Crystal	Symmetry	Case	Method	Remark	Result
Pt1 Ru1	I41/amd	-	r2SCAN meta-GGA	-	heat of formation 0.02 eV/atom
cubic V3Sn(110)/orthorhombic BaTiO3(010)	-	-	r2SCAN+rVV10 with HSE06 band edges	this method failed a lab check: a barrier's change between two metals on one substrate	electron injection barrier 0.125 eV; hole injection barrier 3.39 eV
ScAu4Sn	F-43m	-	PET-MAD-S 1.6 (machine-learned potential)	-	arithmetic mean of the Voigt and Reuss shear moduli 14.21 GPa; Hill-averaged Young's modulus 40.79 GPa; second-order elastic constant C11 113.9 GPa; second-order elastic constant C12 99.33 GPa; second-order elastic constant C44 22.18 GPa; frequency of the highest optical mode at Γ in the computed cell 223.4 cm⁻¹
tausonite (SrTiO3)	-	interstitial H (H(i))	DD-RSH-CAM	The perfect crystal gains by a distortion that a defect or a carrier set off in another calculation, so it is probably unstable at 0 K, and these numbers are for the undistorted form	zero-phonon line (ZPL) for hole capture at q = 0 3.80 eV; Franck–Condon relaxation energy on hole trapping by the 0 charge state 0.79 eV; avg. phonon energy (h⁺ capture at q = 0) 97 meV; lower bound on the Huang–Rhys factor S for hole capture in charge state 0 8.2; peak emission energy Eem for hole capture at charge 0 (if radiative) 3.00 eV